Calculated properties

| formula | symmetry | case | method | remark | result | lab value |
|---|---|---|---|---|---|---|
| AsBePSi | Cc, monoclinic | As-on-P antisite (As_P), in the growth regime where the defect forms most readily | r²SCAN with HSE06 band edges | - | formation energy for EF in the middle of the band gap 0.08 eV | - |
| NiRh4Ti5 | P4/mmm, tetragonal | - | r2SCAN meta-GGA | - | main component Vzz of the EFG tensor at Ni 1.78 ×10²¹ V/m²; (Vxx − Vyy)/Vzz at the Ni site 0.00; Ni quadrupolar coupling constant CQ (absolute value) 6.99 MHz; highest NQR transition frequency for Ni 3.49 MHz | - |
| film of Ge2Sb2Te5(0001) on Si(100), lattice match 4 | - | - | r²SCAN+rVV10 | - | work of interfacial separation 0.929 J/m2; shortest interatomic distance across the interface 2.50 angstrom; interface dipole potential 0.231 eV | - |
| Sn2Zr | Fddd, orthorhombic | - | PBEsol+SOC | - | electrical resistivity along the a axis at 300 K 14 uOhm cm; ρ (I ∥ b) at 300 K 17 uOhm cm; electrical resistivity along the c axis at 300 K 16 uOhm cm | - |
| sillimanite (Al2O5Si) | - | missing Al atom (v_Al), on the 4a site, fractional coordinates 0, 0, 0 | r²SCAN with HSE06 band edges | - | (-2/-3) defect level above the top of the valence band 4.05 eV; (-2/-3) defect level below the bottom of the conduction band 3.02 eV | - |
| calcite-type iron(III) borate | - | ε_[0001] = -1%, uniaxial | r2SCAN meta-GGA | - | unit cell dimension a 4.634 angstrom; cell parameter along the c axis 14.30 angstrom; volumetric mass density 4.295 g/cm³; average nearest-neighbor distance 1.508 angstrom; minimum distance from Fe to its nearest neighbors 2.022 angstrom; longest Fe bond length in the first coordination shell 2.022 angstrom | unstrained FeBO3 (calcite structure, R-3c): a = 4.626, c = 14.496 Å; unstrained FeBO3 (trigonal, R-3c): density 4.28 g/cm³ (298 K, X-ray density) |
| Cl7ScSe | P1, triclinic | constrained to the AlSeCl7 lattice | rev-vdW-DF2 | doubtful | reciprocal of the direction-averaged inverse hole effective mass 6.968 m₀ | - |
| Au5GaPd6 | Immm, orthorhombic | - | r2SCAN meta-GGA | - | mean atoms-in-molecules (AIM) basin volume for Pd 15.3 Å^3; mean atoms-in-molecules (AIM) basin volume for Au 17.6 Å^3; mean atoms-in-molecules (AIM) basin volume for Ga 11.4 Å^3 | - |
| B2O3/1L-WSe2 gate stack | - | - | r²SCAN with hybrid band edges | a learned potential made the glass; this method failed its lab check | conduction-band edge of the insulator above that of the semiconductor 2.712 eV; valence-band edge of the semiconductor above that of the insulator 5.909 eV | - |
| non-crystalline Zn0.6Sn0.3In0.1O1.35 | - | - | r2SCAN meta-GGA | a learned potential made the glass | static dielectric constant 13.544 | - |
| C8H6BrNS2 | P2_1, monoclinic | - | r²SCAN+rVV10 | - | C46 1.3 GPa | - |
| Cs3La2S6Tb | C2/m, monoclinic | - | r²SCAN+rVV10 | - | mean atomic volume 31.1 Å³ per atom | - |